* NiAl9 (space group No. 123): phonons alone in r2SCAN, at 300 K electron mean free path λ at 300 K (r2SCAN) 16.2 nm